When Hf1 N1 Te1 (space group C2/c) is calculated with HSEsol, the net moment per formula unit is 0.00 μB.